At the r2SCAN level, EuIrTlH6 (F-43m) shows an unsigned on-site spin magnetic moment (Eu, w/ SOC) of 6.80 Bohr magnetons and a total spin moment (SOC included) of 6.98 μB per formula unit.
According to r²SCAN+rVV10, Ge4Se3S (P-1) has an average QTAIM charge of Ge of 0.73 e, an average QTAIM charge of Se of -0.68 e and an average QTAIM charge of S of -0.86 e.
At the r2SCAN level, SnZn<sub>2</sub>Ir<sub>4</sub>Hf (P4/mmm, No. 123) shows a η<sub>Q</sub>(Hf) of 0.00, an electric field gradient (EFG) V<sub>zz</sub> at tin nuclei of -2.51 ×10²¹ V/m² and a η<sub>Q</sub>(Sn) of 0.00.
At the r2SCAN level, Sn<sub>2</sub>Pt<sub>3</sub>Ge<sub>2</sub> (C2/m, No. 12) shows a width of the hyperbolic region of 0.00 eV and a mean imaginary part of the interband dielectric function from 800 to 2500 nm of 33.